zinc-blende ZnSe (F-43m, #216), complex of a missing Zn atom and a H interstitial defect (v_Zn–H_i)
functional: HSE06 hybrid DFT
net spin moment (charge -1): 0 μB

alpha-Al2O3, complex of Cl substituting for O and a H interstitial defect (Cl_O–H_i)
functional: HSE06 hybrid DFT
remark: a lower state of Cl_O–H_i(+3) may be missing
net spin moment (charge +3): 1 μB

bixbyite In2O3 (Ia-3), Ge on In's site next to Si on In's site
functional: HSE06 hybrid DFT
net spin moment (charge +2): 0 μB

A-La2O3, complex of a H interstitial defect and a H interstitial defect (H_i–H_i)
functional: HSE06 hybrid DFT
net spin moment (charge +2): 0 μB
net spin moment (charge 0): 0 μB
net spin moment (charge -2): 0 μB

Ge-I, complex of a Bi substitutional and a S substitutional (Bi_Ge–S_Ge)
functional: HSE06 hybrid DFT
net spin moment (charge +1): 0 μB
net spin moment (charge -1): 0 μB

C-type Y2O3, O self-interstitial (O_i)
functional: HSE06 hybrid DFT
net spin moment (charge +2): 0 μB
net spin moment (charge +1): 1 μB
net spin moment (charge 0): 0 μB
net spin moment (charge -2): 0 μB

m-HfO2, complex of Ti substituting for Hf and a Li interstitial defect (Ti_Hf–Li_i)
functional: HSE06 hybrid DFT
net spin moment (charge +2): 1 μB
net spin moment (charge +1): 0 μB
net spin moment (charge 0): 1 μB
net spin moment (charge -1): 2 μB

bromellite (BeO), beryllium divacancy (v_Be–v_Be)
functional: HSE06 hybrid DFT
remark: v_Be–v_Be(+1) can rearrange into a lower defect; the host may rearrange around v_Be–v_Be(+1); v_Be–v_Be can rearrange into a lower defect; another spin is within 0.1 eV
net spin moment (charge +1): 3 μB